* B$_{3}$W$_{2}$ in Cmcm, No. 63: HSE06 cell volume (Z = 4) 186.3 Å³
* TiNbSe4 in P2/m: r²SCAN+D3(BJ) unit cell volume (Z = 1) 131.0 Å³
* Nb4CN3 in P4/mmm: PET-OMAD-S (machine-learned potential) unit cell volume 85.07 Å³, number of formula units Z 1
* CdHg3S4 in Pm-3m: r²SCAN volume of the unit cell (8 atoms) 167.7 Å³
* cubic double perovskite BYNO: AM05 conventional cell volume 602.1 Å³, number of atoms in the cell 40
* B$_{6}$Co$_{21}$Mn$_{2}$ in Fm-3m, No. 225: PBEsol conventional cell volume (Z = 4) 1083 Å³, volume per atom 9.337 Å³
* LaMgNO in Pca2$_{1}$, No. 29: r²SCAN unit cell volume 250.5 Å³, number of atoms in the cell 16
* WTeO6 in P4mm: PBEsol conventional cell volume 109.0 Å³, number of atoms in the cell 8
* Bi2Ir2O7 in Fd-3m: SCAN cell volume 1100 Å³, number of formula units Z 8, volume per atom 12.50 Å³
* Al$_{2}$FeMn$_{3}$Zn$_{2}$ in Fmmm, No. 69: HSE06 (remark: doubtful) unit-cell volume (32 atoms) 479.4 Å³
* Cu$_{2}$GeSSe$_{2}$ in Cm, No. 8: PET-OMat-S (machine-learned potential) volume of the conventional unit cell (12 atoms) 253.5 Å³
* AlBLi$_{2}$Se$_{4}$ in C2, No. 5: PET-OMat-S (machine-learned potential) conventional cell volume (Z = 2) 335.7 Å³
* AlCo$_{2}$Fe$_{2}$Ni in P-3m1, No. 164: r²SCAN unit-cell volume (Z = 1) 69.48 Å³
* GeSiTiZr in Pm, No. 6: LDA unit cell volume (8 atoms) 128.9 Å³
* Al$_{4}$O$_{8}$W in P2$_{1}$/c, No. 14: HSE06 cell volume (Z = 4) 470.1 Å³, volume per atom 9.040 Å³
* Ag$_{3}$Sb in P6$_{3}$/mmc, No. 194: PBEsol unit cell volume 161.3 Å³, number of formula units Z 2